- CaSeF6 in R-3: r2SCAN shear modulus 14.4 GPa, Young's modulus 30.5 GPa, Poisson ratio 0.06, density 3.13 g/cm³, hydrostatic bulk modulus 8.3 GPa, universal anisotropy index 7.4
- hexagonal NaCs2P in P63/mmc: BLYP+D3(BJ) (remark: without LO-TO splitting) top optical phonon 189 cm-1
- tetragonal Ga2PdRh4Sc in P4/mmm: r2SCAN unscreened plasma energy of free electrons 2.83 eV, least unscreened plasma energy over polarisations 2.22 eV, lowest plasmon 13.47 eV, sunlight absorbed by an opaque piece 43 %, daylight through a 10 nm film 20 %, width of hyperbolic range 0.00 eV
- monoclinic HfNaRbS3 in C2/c: HSE06 calculated band gap 3.11 eV
- MnGa2I6Cl2 in C2/m: r2SCAN+U+rVV10 energy of formation -0.81 eV/atom
- tetragonal Ga4PtRh in P4/mmm: r2SCAN colour CIELAB (L*) 84, colour CIELAB (a*) 7, colour CIELAB (b*) 24, colour CIELAB (C*) 25
- BaLaMnF7 in P-1: r2SCAN+U volume 14.9 Å³/atom
- trigonal Ta2BaO6 in P-31m: GW (G0W0@r2SCAN) calculated band gap 6.65 eV; vs lab value: Ta2BaO6 (orthorhombic): band gap 4.1 eV
- trigonal Cr2MgSrO8 in P-3m1: r2SCAN volume 14.5 Å³/atom
- Zr2Ti3VC6 in P4/mmm: GAM energy of formation -0.10 eV/atom
- monoclinic Be2Au2Cu3 in C2/m: r2SCAN interband ε2 (0.5 eV) 48, interband ε2 (0.75 eV) 43, interband ε2 (1 eV) 50, interband ε2 (1.25 eV) 36, interband ε2 (1.5 eV) 23, interband ε2 (2 eV) 13
- triclinic Al2Au8Mn in P-1: r2SCAN (remark: metallic, and in good metals electrons carry most of the heat) bulk over shear modulus 4.96, longitudinal sound speed 3.32 km/s, transverse sound speed 1.32 km/s, mean sound speed 1.50 km/s, Debye temperature 172 K, minimum lattice thermal conductivity 0.50 W/(m K)